With r²SCAN+rVV10, we obtain for PbGe$_{2}$C (P3m1, trigonal) a cell volume of 76.85 Å³, a number of atoms in the cell of 4 and a volume per atom of 19.21 Å³.

With rev-vdW-DF2, we obtain for In$_{2}$Ge$_{2}$O$_{5}$ (P$\bar{3}$m1, trigonal) a volume of the conventional unit cell of 122.8 Å³, a number of formula units Z of 1 and a volume per atom of 13.64 Å³.

With MS1, we obtain for YScCTe (P-6m2) a unit-cell volume of 163.2 Å³ and a number of atoms in the cell of 8.

Calculations on the potassium calcium chloride K$_{3}$Ca$_{2}$Cl$_{7}$ (I4/mmm, tetragonal) with revPBE+D3(BJ) yield a cell volume V of 748.8 Å³, a number of formula units Z of 2 and a volume per atom of 31.20 Å³.

With DFT (PBEsol), we obtain for rock-salt TlCl (Fm$\bar{3}$m, cubic) a unit-cell volume of 252.3 Å³, a number of atoms in the cell of 8 and a volume per atom of 31.53 Å³.

With PET-OMATPES (a learned potential that was trained on r²SCAN), at its own relaxed structure and not DFT's, we obtain for the tantalum chloride TaCl$_{3}$ (C2/m, monoclinic) a unit-cell volume (16 atoms) of 388.2 Å³.

With DFT (r2SCAN), we obtain for Re$_{3}$FeCo$_{4}$ intermetallic (I4/mmm, tetragonal) (remark: doubtful) a cell volume of 191.4 Å³, a number of atoms in the cell of 16 and a volume per atom of 11.96 Å³.

Calculations on the lithium bismuth oxide LiBiO$_{2}$ (P2$_{1}$/m, monoclinic) with r²SCAN+rVV10 yield a unit cell volume (Z = 2) of 111.2 Å³.

With DFT (r2SCAN), we obtain for the rubidium iron bromide RbFeBr$_{3}$ (I4/mmm, tetragonal) a unit cell volume of 1610 Å³ and a number of formula units Z of 8.

With DFT (r2SCAN), we obtain for the scandium hafnium nickel hydride ScHfNi$_{2}$H$_{6}$ (Amm2, orthorhombic) a unit cell volume of 154.0 Å³ and a number of atoms in the cell of 20.

With DFT (PBE), we obtain for C15 Pt$_{2}$Sr a volume of the conventional unit cell (Z = 8) of 490.8 Å³.

With DFT (PBEsol), we obtain for HfTiRu$_{3}$ intermetallic (P4mm, tetragonal) a unit cell volume (Z = 2) of 151.2 Å³.

With PET-OMat-S (machine-learned potential), we obtain for Ga$_{7}$N$_{3}$Sb$_{4}$ (R3, rhombohedral) a cell volume V (hexagonal axes, 42 atoms) of 850.0 Å³.

With HSEsol, we obtain for hcp Fe (P63/mmc) a cell volume V of 18.72 Å³, a number of atoms in the cell of 2 and a volume per atom of 9.359 Å³.

Calculations on the cesium vanadium tin antimonide CsV$_{9}$Sn$_{7}$Sb$_{4}$ (P6/mmm, hexagonal) with r²SCAN+rVV10 yield a conventional cell volume of 481.7 Å³, a number of atoms in the cell of 21 and a volume per atom of 22.94 Å³.

Calculations on ordered In$_{0.75}$Al$_{0.25}$P$_{0.5}$Sb$_{0.5}$ (Pm, monoclinic) with SevenNet-l3i5 (machine-learned potential) yield a volume of the conventional unit cell (8 atoms) of 236.5 Å³.